Task: estimate the DFT-r2SCAN result for BaCa2MgAg4 (R-3m).
Answer: unscreened intraband plasma energy 3.90 eV, minimum principal-axis bare plasma energy ħω_p,min 3.60 eV, lowest-energy plasmon 7.63 eV, plasmonic figure of merit −ε′/ε″ at 633 nm 0.82, solar absorptance of an opaque sample 28 % and visible light transmission (VLT) through a 10 nm film 37 %

Q: What does DFT-r2SCAN give for As3 C1 Sc8 Te4 (No. 166)?
A: The unscreened intraband plasma energy is 2.99 eV, the minimum principal-axis bare plasma energy ħω_p,min is 2.15 eV, the lowest-energy plasmon is 17.03 eV, the solar absorptance of an opaque sample is 63 %, the visible light transmission (VLT) through a 10 nm film is 44 % and the hyperbolic window width is 0.09 eV.

Task: estimate the r²SCAN+U result for Cr2 Mn1 O8 Sb1 (No. 65).
Answer: unscreened intraband plasma energy 1.04 eV, minimum principal-axis bare plasma energy ħω_p,min 0.63 eV, lowest-energy plasmon 0.75 eV, spectral width of the transmission window above the plasmon 0.00 eV, solar absorptance of an opaque sample 80 % and visible light transmission (VLT) through a 10 nm film 83 %

Task: estimate the DFT-r2SCAN result for C6 Mg1 Ta5 (No. 12).
Answer: unscreened intraband plasma energy 5.25 eV, minimum principal-axis bare plasma energy ħω_p,min 4.81 eV, lowest-energy plasmon 22.91 eV, solar absorptance of an opaque sample 45 %, visible light transmission (VLT) through a 10 nm film 41 % and hyperbolic window width 0.00 eV

Task: estimate the DFT-r2SCAN result for Nb1 Pt8 Ta2 (No. 12).
Answer: unscreened intraband plasma energy 2.59 eV, minimum principal-axis bare plasma energy ħω_p,min 2.14 eV, lowest-energy plasmon 13.39 eV, solar absorptance of an opaque sample 42 %, visible light transmission (VLT) through a 10 nm film 16 % and hyperbolic window width 0.00 eV

Task: estimate the DFT-r2SCAN result for BaPd3Rh4O12 (Im-3).
Answer: unscreened intraband plasma energy 1.45 eV, lowest-energy plasmon 20.88 eV, solar absorptance of an opaque sample 65 %, visible light transmission (VLT) through a 10 nm film 45 % and average interband ε₂ between 800 and 2500 nm 7.8

Q: What does DFT-r2SCAN give for Heusler Co2MnSi (No. 225)?
A: The unscreened intraband plasma energy is 4.89 eV, the solar absorptance of an opaque sample is 52 %, the visible light transmission (VLT) through a 10 nm film is 35 % and the average interband ε₂ between 800 and 2500 nm is 12.

Task: estimate the DFT-r2SCAN result for La1 Rh3 Sb1 (No. 63).
Answer: unscreened intraband plasma energy 3.29 eV, minimum principal-axis bare plasma energy ħω_p,min 2.55 eV, lowest-energy plasmon 11.37 eV, solar absorptance of an opaque sample 42 %, visible light transmission (VLT) through a 10 nm film 23 % and hyperbolic window width 0.00 eV

Task: estimate the DFT-r2SCAN result for Ca5 Pt3 (No. 140).
Answer: unscreened intraband plasma energy 2.48 eV, minimum principal-axis bare plasma energy ħω_p,min 2.39 eV, lowest-energy plasmon 9.97 eV, plasmonic figure of merit −ε′/ε″ at 633 nm 0.31, solar absorptance of an opaque sample 46 % and visible light transmission (VLT) through a 10 nm film 39 %

Q: What does DFT-r2SCAN give for Hf1 Pd4 Sc3 (No. 166)?
A: The unscreened intraband plasma energy is 5.10 eV, the minimum principal-axis bare plasma energy ħω_p,min is 4.76 eV, the lowest-energy plasmon is 11.10 eV, the plasmonic figure of merit −ε′/ε″ at 633 nm is 0.81, the solar absorptance of an opaque sample is 39 % and the visible light transmission (VLT) through a 10 nm film is 58 %.

Task: estimate the DFT-r2SCAN result for Nb2 Pt1 Rh3 (No. 65).
Answer: unscreened intraband plasma energy 4.09 eV, minimum principal-axis bare plasma energy ħω_p,min 3.73 eV, lowest-energy plasmon 9.64 eV, solar absorptance of an opaque sample 37 %, visible light transmission (VLT) through a 10 nm film 11 % and hyperbolic window width 0.00 eV

Task: estimate the DFT-r2SCAN result for Mo1 Ni1 Pd1 (No. 44).
Answer: unscreened intraband plasma energy 5.36 eV, minimum principal-axis bare plasma energy ħω_p,min 4.30 eV, lowest-energy plasmon 11.80 eV, solar absorptance of an opaque sample 34 %, visible light transmission (VLT) through a 10 nm film 11 % and hyperbolic window width 0.00 eV

Task: estimate the DFT-r2SCAN result for Ga1 Pd2 Si1 Y1 (No. 129).
Answer: unscreened intraband plasma energy 5.17 eV, minimum principal-axis bare plasma energy ħω_p,min 4.21 eV, lowest-energy plasmon 14.88 eV, plasmonic figure of merit −ε′/ε″ at 633 nm 0.61, solar absorptance of an opaque sample 35 % and visible light transmission (VLT) through a 10 nm film 40 %

Task: estimate the DFT-r2SCAN result for Al1 Au6 Ga2 (No. 189).
Answer: unscreened intraband plasma energy 6.87 eV, minimum principal-axis bare plasma energy ħω_p,min 6.61 eV, plasmonic figure of merit −ε′/ε″ at 633 nm 1.0, solar absorptance of an opaque sample 19 %, visible light transmission (VLT) through a 10 nm film 20 % and hyperbolic window width 0.00 eV

Q: What does DFT-r2SCAN give for Ir1 Pt2 (No. 164)?
A: The unscreened intraband plasma energy is 7.81 eV, the minimum principal-axis bare plasma energy ħω_p,min is 7.52 eV, the plasmonic figure of merit −ε′/ε″ at 633 nm is 1.1, the solar absorptance of an opaque sample is 18 %, the visible light transmission (VLT) through a 10 nm film is 15 % and the hyperbolic window width is 0.00 eV.

Q: What does DFT-r2SCAN give for Be1 Si1 Zr1 (No. 194)?
A: The unscreened intraband plasma energy is 2.67 eV, the lowest-energy plasmon is 18.16 eV, the solar absorptance of an opaque sample is 46 %, the visible light transmission (VLT) through a 10 nm film is 23 %, the hyperbolic window width is 0.00 eV and the average interband ε₂ between 800 and 2500 nm is 35.